Calculations on TiAu₄In in Pmmm, no. 47 with r2SCAN yield a number of 3d electrons per titanium atom in filled states of 2.9, a centroid of the occupied Ti 3d PDOS (EF = 0) of -1.98 eV, a number of 5d electrons per gold atom in filled states of 9.6, a centroid of the occupied Au 5d PDOS (EF = 0) of -4.95 eV, a number of 5s electrons per indium atom in filled states of 1.2 and a centroid of the occupied In 5s PDOS (EF = 0) of -6.24 eV.

Calculations on Sc₈IrZn₂ in C2/m, no. 12 with r2SCAN yield a number of 3d electrons per scandium atom in filled states of 1.9, a centroid of the occupied Sc 3d PDOS (EF = 0) of -1.56 eV, a number of 5d electrons per iridium atom in filled states of 8.1, a centroid of the occupied Ir 5d PDOS (EF = 0) of -3.35 eV, a number of 3d electrons per zinc atom in filled states of 9.9 and a centroid of the occupied Zn 3d PDOS (EF = 0) of -7.42 eV.

Calculations on Cs₂PoCl₆ in Fm-3m, no. 225 with r²SCAN+rVV10 yield a number of 5p electrons per cesium atom in filled states of 6.0, a DOS-weighted average of E − E_VBM over occupied Cs 5p states of -6.20 eV, a number of 6p electrons per polonium atom in filled states of 2.5, a number of 3p electrons per chlorine atom in filled states of 5.5 and a DOS-weighted average of E − E_VBM over occupied Cl 3p states of -1.49 eV.

With r2SCAN, we obtain for FrHS2O7 in P-1 a number of 1s electrons per hydrogen atom in filled states of 0.4, a DOS-weighted average of E − E_VBM over occupied H 1s states of -8.74 eV, a number of 3p electrons per sulfur atom in filled states of 1.4, a DOS-weighted average of E − E_VBM over occupied S 3p states of -6.37 eV, a number of 2p electrons per oxygen atom in filled states of 4.8 and a DOS-weighted average of E − E_VBM over occupied O 2p states of -2.91 eV.

With r²SCAN+rVV10, we obtain for Cs₂BaCdBr₆ in P2₁/c, no. 14 a number of 5p electrons per cesium atom in filled states of 6.0, a DOS-weighted average of E − E_VBM over occupied Cs 5p states of -6.30 eV, a number of 5p electrons per barium atom in filled states of 6.0, a DOS-weighted average of E − E_VBM over occupied Ba 5p states of -10.91 eV, a number of 4d electrons per cadmium atom in filled states of 10 and a DOS-weighted average of E − E_VBM over occupied Cd 4d states of -6.70 eV.

With r2SCAN, we obtain for Ag8ZnAl4 in C2/m a number of 4d electrons per silver atom in filled states of 9.8, a centroid of the occupied Ag 4d PDOS (EF = 0) of -5.62 eV, a number of 3d electrons per zinc atom in filled states of 10, a centroid of the occupied Zn 3d PDOS (EF = 0) of -7.95 eV, a number of 3p electrons per aluminum atom in filled states of 2.7 and a centroid of the occupied Al 3p PDOS (EF = 0) of -3.76 eV.

Calculations on KTlAg2Cl6 in R3 with r²SCAN+rVV10 yield a number of 3p electrons per potassium atom in filled states of 6.0, a DOS-weighted average of E − E_VBM over occupied K 3p states of -12.54 eV, a number of 6s electrons per thallium atom in filled states of 1.1, a DOS-weighted average of E − E_VBM over occupied Tl 6s states of -6.94 eV, a number of 6p electrons per thallium atom in filled states of 1.3 and a number of 4d electrons per silver atom in filled states of 9.9.

With r2SCAN, we obtain for CuMg₁₄AlO₁₆ in P4/mmm, no. 123 a number of 3d electrons per copper atom in filled states of 9.9, a DOS-weighted average of E − E_VBM over occupied Cu 3d states of -1.27 eV, a number of 3p electrons per aluminum atom in filled states of 0.7, a DOS-weighted average of E − E_VBM over occupied Al 3p states of -8.16 eV, a number of 2p electrons per oxygen atom in filled states of 5.5 and a DOS-weighted average of E − E_VBM over occupied O 2p states of -6.20 eV.

With r2SCAN, we obtain for Ce₃Pb₄Sn₃ in Cmmm, no. 65 a number of 5d electrons per cerium atom in filled states of 2.2, a centroid of the occupied Ce 5d PDOS (EF = 0) of -2.26 eV, a number of 4f electrons per cerium atom in filled states of 1.2, a centroid of the occupied Ce 4f PDOS (EF = 0) of -0.40 eV, a number of 6s electrons per lead atom in filled states of 1.6 and a centroid of the occupied Pb 6s PDOS (EF = 0) of -8.47 eV.

With r2SCAN, we obtain for LaAl2B28 in P1 a number of 2p electrons per boron atom in filled states of 2.4 and a DOS-weighted average of E − E_VBM over occupied B 2p states of -5.83 eV.

Calculations on Sr₂InAlSe₅ in Cmc2₁, no. 36 with r²SCAN+rVV10 yield a number of 5s electrons per indium atom in filled states of 1.0, a DOS-weighted average of E − E_VBM over occupied In 5s states of -5.49 eV, a number of 5p electrons per indium atom in filled states of 1.6, a number of 3p electrons per aluminum atom in filled states of 1.7, a number of 4p electrons per selenium atom in filled states of 4.9 and a DOS-weighted average of E − E_VBM over occupied Se 4p states of -1.71 eV.

Calculations on YZrFe₄ in F-43m, no. 216 with r2SCAN yield a number of 4d electrons per yttrium atom in filled states of 2.4, a centroid of the occupied Y 4d PDOS (EF = 0) of -2.15 eV, a number of 4d electrons per zirconium atom in filled states of 3.1, a centroid of the occupied Zr 4d PDOS (EF = 0) of -2.02 eV, a number of 3d electrons per iron atom in filled states of 6.7 and a centroid of the occupied Fe 3d PDOS (EF = 0) of -2.36 eV.